trigonal barium zincate in P3121 by HSE06 → volume of the unit cell (Z = 3) 202.6 Å³, volume per atom 16.88 Å³
tetragonal La2MgAg in P4/mmm by r2SCAN → volume of the conventional unit cell 118.0 Å³, number of formula units Z 1
tetragonal Sc5Sb4Se in I4/m by r2SCAN → conventional cell volume 490.7 Å³, number of atoms in the cell 20
Ni3ZnN in P63/mmc by r2SCAN → cell volume V (30 atoms) 312.9 Å³
monoclinic Hf4NbMoC6 in C2/m by BEEF-vdW → unit cell volume (Z = 2) 286.0 Å³
tetragonal TiW8 in I4/mmm by r2SCAN → unit-cell volume (18 atoms) 285.5 Å³
tetragonal Sr2Zn3GaSn4 in P-4m2 by PET-MAD-S 1.6 (machine-learned potential) → conventional cell volume 248.0 Å³, number of atoms in the cell 10, volume per atom 24.80 Å³
tetragonal Ho10Pb4C3 in I4/mmm by r2SCAN → conventional cell volume (Z = 2) 822.8 Å³, volume per atom 24.20 Å³
hexagonal V2MoCrN4 in P-6m2 by r2SCAN+rVV10 → unit-cell volume (Z = 1) 70.05 Å³, volume per atom 8.756 Å³
tetragonal Pb2CaNAs in P4/mmm by r2SCAN → cell volume V (Z = 1) 117.5 Å³
monoclinic ZrSnS4 in P2/m by r2SCAN+rVV10 → unit cell volume 138.9 Å³, number of atoms in the cell 6
orthorhombic NbCoRuIr in Pmmm by r2SCAN → unit cell volume 55.76 Å³, number of formula units Z 1
cubic NbCo4Ag in F-43m by vdW-DF (remark: doubtful) → cell volume V 321.4 Å³, number of atoms in the cell 24
BaCa2Cu2In2 in R-3m by MACE-MPA-0 (machine-learned potential) (remark: doubtful: it relaxed to a cell whose proportions differ from the given one's by over 8%) → volume of the conventional unit cell (hexagonal axes) 613.3 Å³, number of formula units Z 3
orthorhombic Sr2Al2O5 in Ima2 by HSE06 → cell volume V 446.0 Å³, number of atoms in the cell 36
monoclinic Tm2CoSi2 in C2/m by r2SCAN → unit cell volume 358.6 Å³, number of formula units Z 4
hexagonal CuMgAs in P63mc by HSEsol → unit cell volume 115.3 Å³, number of atoms in the cell 6, volume per atom 19.22 Å³
monoclinic Sr2Cu2HfSe5 in C2/m by PET-MAD-S 1.6 (machine-learned potential) → unit cell volume (20 atoms) 469.7 Å³
monoclinic ScInGaBN4 in P2/m by PBEsol → unit cell volume (Z = 1) 102.1 Å³
rhombohedral Hf2AsI2 in R-3m by PBE → unit-cell volume (hexagonal axes, Z = 3) 458.9 Å³, volume per atom 30.59 Å³
tetragonal ordered Cs0.5Rb0.5NaS in P4mm by WC → volume of the unit cell 171.7 Å³, number of atoms in the cell 6, volume per atom 28.62 Å³
tetragonal Nb2Co2In in P4/mbm by r2SCAN → volume of the conventional unit cell 154.6 Å³, number of formula units Z 2
orthorhombic ordered Sn0.5Si0.5O2 in Cmmm by r2SCAN → conventional cell volume (12 atoms) 118.2 Å³, volume per atom 9.850 Å³
tetragonal SrPbSSe in P4/mmm by PET-MAD-S 1.6 (machine-learned potential) → cell volume V 114.6 Å³, number of atoms in the cell 4